DFT results

At the DFT-r2SCAN level, MgAg2Ga2 (C2/m) shows a states at the Fermi level per eV per atom of its element (Ag 4d) of 0.057, a states at the Fermi level per eV per atom of its element (Ga 4s) of 0.098 and a states at the Fermi level per eV per atom of its element (Ga 4p) of 0.45.

At the r²SCAN+U level, Ce3PuO7 (Cmcm) shows a states at the Fermi level per eV per atom of its element (Ce 5d) of 0.025, a states at the Fermi level per eV per atom of its element (Ce 4f) of 3.77, a states at the Fermi level per eV per atom of its element (Pu 6d) of 0.046, a states at the Fermi level per eV per atom of its element (Pu 5f) of 0.20 and a states at the Fermi level per eV per atom of its element (O 2p) of 0.028.

According to DFT-r2SCAN, Ti5Fe3 (P4/mmm) has a states at the Fermi level per eV per atom of its element (Ti 3d) of 0.71 and a states at the Fermi level per eV per atom of its element (Fe 3d) of 0.39.

According to DFT-r2SCAN, CaMgAg4Ga2 (R-3m) has a states at the Fermi level per eV per atom of its element (Ca 3d) of 0.41, a states at the Fermi level per eV per atom of its element (Ag 4d) of 0.050, a states at the Fermi level per eV per atom of its element (Ga 4s) of 0.058 and a states at the Fermi level per eV per atom of its element (Ga 4p) of 0.62.

At the DFT-r2SCAN level, Ca3Pd3Tl2Pb (Amm2) shows a states at the Fermi level per eV per atom of its element (Ca 3d) of 0.25, a states at the Fermi level per eV per atom of its element (Pd 4d) of 0.16, a states at the Fermi level per eV per atom of its element (Tl 6s) of 0.038, a states at the Fermi level per eV per atom of its element (Tl 6p) of 0.70, a states at the Fermi level per eV per atom of its element (Pb 6s) of 0.042 and a states at the Fermi level per eV per atom of its element (Pb 6p) of 0.57.

At the r²SCAN+rVV10 level, Ba2Sn4Bi5 (C2/m) shows a states at the Fermi level per eV per atom of its element (Ba 5d) of 0.32, a states at the Fermi level per eV per atom of its element (Sn 5s) of 0.053, a states at the Fermi level per eV per atom of its element (Sn 5p) of 0.46, a states at the Fermi level per eV per atom of its element (Bi 6s) of 0.045 and a states at the Fermi level per eV per atom of its element (Bi 6p) of 0.44.

At the DFT-r2SCAN level, Cu4Ag2Au5 (C2/m) shows a states at the Fermi level per eV per atom of its element (Cu 3d) of 0.097, a states at the Fermi level per eV per atom of its element (Ag 4d) of 0.047 and a states at the Fermi level per eV per atom of its element (Au 5d) of 0.073.

According to DFT-r2SCAN, MgRh2Al (P4/mmm) has a states at the Fermi level per eV per atom of its element (Rh 4d) of 0.34 and a states at the Fermi level per eV per atom of its element (Al 3p) of 0.18.